* NdZnSbO in P4/nmm, conduction electrons: HSE06 peak τ-scaled power factor σS²/τ at 300 K 6.5 ×10¹⁰ W/(m K² s), peak τ-scaled power factor σS²/τ at 600 K 26 ×10¹⁰ W/(m K² s), peak τ-scaled power factor σS²/τ at 900 K 56 ×10¹⁰ W/(m K² s)
* AgSnSe2 in R-3m: r2SCAN+rVV10 ρ 7.04 g/cm³, energy relative to competing phases -14 meV atom⁻¹, atomization energy per atom 3.37 eV/atom, total DOS at the Fermi energy 0.23 per eV per atom [measured: AgSnSe2 (cubic, Fm-3m): density 6.98 g/cm³ (X-ray density)]
* C8H12N2O6 in P2_1/c: r2SCAN+rVV10 shifted to the HSE06 gap energy at which direct absorption first reaches 1 per micrometre 4.04 eV, calculated onset energy in excess of the band gap E_g 0.00 eV, energy at which direct absorption first reaches 10 per micrometre 4.06 eV, direct absorption coefficient at 589 nm 0.00 per μm, η_max of an ideal 0.5 μm thick solar cell (direct transitions only) 0.0 %
* Hf5Al2C3 in R-3m: r2SCAN root-mean-square displacement of hafnium along the c axis at 298 K 0.053 Å, root-mean-square displacement of hafnium perpendicular to the c axis at 298 K 0.051 Å, root-mean-square displacement of aluminum along the c axis at 298 K 0.063 Å, root-mean-square displacement of aluminum perpendicular to the c axis at 298 K 0.118 Å, root-mean-square displacement of carbon along the c axis at 298 K 0.066 Å, root-mean-square displacement of carbon perpendicular to the c axis at 298 K 0.059 Å
* In4Al4NAs7 in R3m, pressurized to 2 GPa: HISS V/N 22.8 Å³ per atom
* LaAc4N5 in I4: r2SCAN avg. Bader charge (La) 1.79 e, avg. Bader charge (Ac) 1.92 e, avg. Bader charge (N) -1.90 e
* Pm-3m LaAlO3(110)/I-42d CuGaS2(110): r2SCAN+rVV10 W_sep 1.34 J/m2, d_min (film–substrate) 1.89 Å, interface dipole potential -1.30 eV
* β-KFeSiO4: r2SCAN+U rate of change of the band gap with pressure -1.1 meV/GPa, calculated slope of E_g versus the natural logarithm of volume 0.06 eV, calculated change in the smallest direct energy gap per unit volumetric strain 0.09 eV, d(log moment)/d(log volume) 0.01, bulk modulus (K) 53.0 GPa
* SrPt3Ge2 in P6/mmm: r2SCAN worst-axis ρ_0λ 14.8 ×10⁻¹⁶ Ω m²
* C24H26Cl2CoN4O16 in P-1: HSE06 calculated E_g 2.81 eV
* C8H11N5O3 in P-1: r2SCAN+rVV10 electron density-of-states effective mass 3.2 m₀, effective density of states in the conduction band at 300 K 1.4e+20 cm^-3, energy separation to the next conduction band 0.30 eV, valence-band hole effective mass 8.5 m₀, m*_DOS,h 8.8 m₀, N_v at 300 K 6.6e+20 cm^-3
* Na2PbO2 in Pbcn, 300 K: r2SCAN κ_L ∥ a (within one 100 nm grain) 0.56 W/(m K), lattice thermal conductivity along the b axis within a single 100 nm grain 0.88 W/(m K), lattice thermal conductivity κ_L of an individual 100 nm crystallite along the c axis 1.2 W/(m K)
* wurtzite BP, substitutional germanium impurity at the boron site, Δμ at the growth limit of lowest defect ΔH_f: r2SCAN with HSE06 band edges E_form (E_F at midgap) 2.14 eV
* CsMgPO4 in P2_1/c: r2SCAN shifted to the HSE06 gap RI (long-wavelength limit) 1.55, ε_inf 2.41, n(589 nm) 1.56, long-wavelength birefringence 0.005, birefringence at 589 nm 0.006, V_d 73
* Cr4CoIr3 in I4/mmm: r2SCAN size of the spin moment per cobalt atom with spin-orbit interaction included 1.01 μB
* Na3Tl3MnI8 in R-3m: r2SCAN+U+rVV10 distance between the nearest manganese and iodine atoms 2.97 Å, distance between the nearest sodium and iodine atoms 3.18 Å, distance between the nearest thallium and iodine atoms 3.46 Å
* Ca2Pd3ZnSn4 in P-4m2: r2SCAN E_f -0.61 eV/atom
* La2MnNiGe4 in Amm2: r2SCAN absolute value of eQV_zz/h at the nickel nucleus 5.32 MHz, highest-frequency Ni NQR line 2.91 MHz
* TaZn8 in I4/mmm: PBEsol density of states within about 0.2 eV of the Fermi energy 0.290 states/eV per atom
* U2SnN2 in I4/mmm: r2SCAN real part of the dielectric function at 633 nm 8.2, imaginary part of the dielectric function at 633 nm 18
* BiNiRhO6 in P4_2nm: r2SCAN+U and PBEsol+U maximum longitudinal piezoelectric modulus e 0.57 C m⁻², largest longitudinal piezoelectric charge coefficient 3.5 pC/N, largest piezoelectric shear constant d 8.4 pC/N, abs(d_h) 1.0 pC/N, maximum g_33 over all directions 11.6 mV m/N, largest electromechanical coupling k_t² 0.5 %
* Rb2HfO3 in Cmc2_1: r2SCAN, of the electrons alone, at long wavelengths refractive index 1.617, Δn 0.008
* B4 ZnO, magnesium interstitial: HSE06 (remark: further charges may be stable) (1+/2+) CTL above the VBM 2.40 eV, (1+/2+) CTL below the CBM 0.13 eV, (0/1+) CTL below the CBM 0.03 eV
* Y2NbRu2 in Immm: r2SCAN D(E_F) 0.76 per eV per atom